tetragonal NbGeAs (space group No. 129) by vdW-DF3-opt1 → unit cell volume (Z = 2) 101.3 Å³, volume per atom 16.89 Å³
orthorhombic TiRuSi (space group No. 46) by r²SCAN → unit cell volume 507.6 Å³, number of atoms in the cell 36
orthorhombic TaSi (space group No. 63) by r²SCAN → unit cell volume (Z = 12) 387.4 Å³
cubic Ge7C (space group No. 215) by GGA-PBE → unit cell volume (8 atoms) 165.1 Å³, volume per atom 20.64 Å³
tetragonal SrCdO2 (space group No. 123) by GGA-PBEsol → unit cell volume (4 atoms) 59.79 Å³
tetragonal TaCo2Ir (space group No. 139) by r²SCAN → unit cell volume (32 atoms) 418.9 Å³, volume per atom 13.09 Å³
MgPtO2 (space group R-3m) by GGA-PBE → unit cell volume (hexagonal axes, 12 atoms) 140.7 Å³
Cu3PO4F3 (space group R3) by MACE-MPA-0 (machine-learned potential) → unit cell volume (hexagonal axes, Z = 3) 509.2 Å³
Y6MnTe2 (space group P-62m) by r²SCAN → unit cell volume 251.0 Å³, number of atoms in the cell 9
cubic YAgZnAl (space group No. 216) by r²SCAN → unit cell volume 301.6 Å³, number of atoms in the cell 16
monoclinic CdZn3Se3Te (space group No. 8) by HSE06 → unit cell volume 416.1 Å³, number of formula units Z 2
RbLiHgTe (space group F-43m) by HSE06 → unit cell volume 522.9 Å³, number of atoms in the cell 16, volume per atom 32.68 Å³
cubic LiLu2Pt (space group No. 225) by PET-OMAD-S (machine-learned potential) → unit cell volume (Z = 4) 315.9 Å³, volume per atom 19.74 Å³
BaPdInSn (space group R3m) by AM05 → unit cell volume (hexagonal axes) 343.0 Å³, number of atoms in the cell 12
orthorhombic MnSe2 (space group No. 58) by r²SCAN → unit cell volume 134.0 Å³, number of formula units Z 2
monoclinic Sc3SiSe (space group No. 11) by PET-MAD-S 1.6 (machine-learned potential) → unit cell volume 219.3 Å³, number of formula units Z 2
tetragonal InAlSe2 (space group No. 122) by r²SCAN → unit cell volume 446.7 Å³, number of formula units Z 4
trigonal Cr3Re7 (space group No. 156) by GGA-PBEsol → unit cell volume 137.5 Å³, number of formula units Z 1, volume per atom 13.75 Å³
orthorhombic BiGaO3 (space group No. 54) by PET-OMAD-S (machine-learned potential) → unit cell volume (20 atoms) 276.7 Å³
rhombohedral Cu2Cr3SbO8 (space group No. 166) by PBE+U → unit cell volume (hexagonal axes) 484.3 Å³, number of atoms in the cell 42
cubic Co5O8 (space group No. 216) by r²SCAN → unit cell volume 503.4 Å³, number of atoms in the cell 52
Cs2TeI6 (space group Fm-3m) by PET-MAD-S 1.6 (machine-learned potential) → unit cell volume (Z = 4) 1663 Å³, volume per atom 46.20 Å³
tetragonal ordered SnS0.4Se0.6 (space group No. 139) by BEEF-vdW → unit cell volume (20 atoms) 551.6 Å³
orthorhombic Co7Pt (space group No. 71) by EAM (force field) → unit cell volume 183.4 Å³, number of formula units Z 2
monoclinic HfVSe2Te2 (space group No. 6) by PBE+D3(BJ) → unit cell volume 143.6 Å³, number of atoms in the cell 6, volume per atom 23.94 Å³
trigonal BaY2Te3 (space group No. 164) by r2SCAN+rVV10 → unit cell volume (6 atoms) 196.8 Å³
NiAuZn10 (space group Imm2) by PET-OMat-S (machine-learned potential) → unit cell volume (24 atoms) 345.5 Å³
C14 MoBe2 by GGA-PBEsol → unit cell volume 122.4 Å³, number of atoms in the cell 12, volume per atom 10.20 Å³
tetragonal Ni3Zn (space group No. 139) by r²SCAN → unit cell volume 88.23 Å³, number of atoms in the cell 8, volume per atom 11.03 Å³
ErNiO3 (space group P21/c) by r2SCAN+U → unit cell volume (Z = 4) 207.4 Å³
orthorhombic Hf5ZrAl2C2 (space group No. 38) by PET-OMat-S (machine-learned potential) → unit cell volume 349.8 Å³, number of formula units Z 2
ScGe3N5 (space group P21/m) by r²SCAN → unit cell volume (Z = 2) 228.4 Å³